First-principles data

[TPSS] VCr2SiC4 in P3m1: volume of the conventional unit cell = 83.94 Å³, number of formula units Z = 1
[r2SCAN meta-GGA] VFe14Ga in Cmmm: cell volume (Z = 2) = 381.4 Å³, volume per atom = 11.92 Å³
[r2SCAN meta-GGA] Rb in I4/mmm: unit cell volume = 189.1 Å³, number of atoms in the cell = 2
[SevenNet-l3i5 (machine-learned potential)] AlCu5NiRu in No. 25: volume of the conventional unit cell (Z = 1) = 98.98 Å³
[MACE-MPA-0 (machine-learned potential)] Li2Pd9W in No. 123: unit cell volume (Z = 1) = 180.5 Å³
[r2SCAN meta-GGA] AgAl3Cu2Pt3 in No. 25: cell volume (Z = 1) = 149.4 Å³
[DFT (PBEsol)] Ba2BrCl3H2 in No. 6: unit cell volume = 198.5 Å³, number of formula units Z = 1
[r2SCAN meta-GGA] BeK2O2 in No. 14: volume of the conventional unit cell (20 atoms) = 316.6 Å³, volume per atom = 15.83 Å³
[r2SCAN meta-GGA] CaHf2O6Sr in No. 148: unit cell volume (hexagonal axes) = 847.8 Å³, number of atoms in the cell = 60
[r2SCAN+rVV10] α-germanium selenide: conventional cell volume = 187.6 Å³, number of atoms in the cell = 8
[DFT (PBE)] FePb2S6Ta in No. 225: volume of the unit cell (Z = 4) = 873.7 Å³
[DFT (PBEsol)] Co7Mn in No. 139: volume of the conventional unit cell = 172.2 Å³, number of formula units Z = 2, volume per atom = 10.76 Å³
[vdW-DF-cx] BaHF (barium hydride fluoride) in No. 216: volume of the conventional unit cell (Z = 4) = 238.1 Å³
[DFT-LDA] wurtzite gallium nitride in No. 186: unit cell volume = 44.66 Å³, number of formula units Z = 2
[DFT (PBE)] Br2P2Y2Zn in No. 160: cell volume V (hexagonal axes, Z = 6) = 1180 Å³, volume per atom = 28.09 Å³
[SevenNet-0 (machine-learned potential)] Ag3CoLa2Si4 in No. 21 (remark: not the ground state): cell volume (Z = 2) = 382.3 Å³, volume per atom = 19.12 Å³
[HSE06 hybrid DFT] Pt4ZnGa3Ge4 in P-43m: volume of the conventional unit cell = 212.0 Å³, number of formula units Z = 1, volume per atom = 17.67 Å³
[r2SCAN meta-GGA] CaIn2La in No. 123: unit cell volume (Z = 1) = 120.2 Å³
[r2SCAN+D3(BJ)+SOC] C2SnZnZr4 in No. 187: cell volume (8 atoms) = 138.6 Å³
[rev-vdW-DF2] AuSbAs in P3m1: unit cell volume = 68.54 Å³, number of atoms in the cell = 3
[r2SCAN meta-GGA] Ge5Ti6 in No. 72: cell volume V (44 atoms) = 698.3 Å³
[optB88-vdW] Al4Nb2Y in No. 139: cell volume (Z = 2) = 261.1 Å³, volume per atom = 18.65 Å³
[r2SCAN meta-GGA] CuLa2O5Y in No. 187: unit cell volume (Z = 1) = 156.0 Å³, volume per atom = 17.33 Å³
[DFT (PBEsol)] AlNb in No. 11: volume of the conventional unit cell (Z = 2) = 65.73 Å³, volume per atom = 16.43 Å³
[DFT-LDA] In3Te4 in No. 166: unit cell volume (hexagonal axes, 21 atoms) = 619.9 Å³
[PET-OMat-S (machine-learned potential)] AgInLi4Pb2 in No. 166: unit cell volume (hexagonal axes) = 473.3 Å³, number of formula units Z = 3
[MACE-MPA-0 (machine-learned potential)] Cr2MoRu in R-3m: unit-cell volume (hexagonal axes, 12 atoms) = 159.6 Å³, volume per atom = 13.30 Å³
[r2SCAN+rVV10] Cs3Sb (cesium antimonide) in No. 194: unit cell volume = 430.6 Å³, number of atoms in the cell = 8, volume per atom = 53.83 Å³
[r2SCAN meta-GGA] ThGe in Cmcm: volume of the unit cell = 208.6 Å³, number of formula units Z = 4
[MACE-MPA-0 (machine-learned potential)] IrO4Ti in No. 65: volume of the conventional unit cell = 133.1 Å³, number of atoms in the cell = 12
[HSEsol] CoNiV10 in No. 12: unit cell volume = 291.0 Å³, number of formula units Z = 2
[r2SCAN meta-GGA] Co7Ag in P-6m2: volume of the unit cell (8 atoms) = 92.04 Å³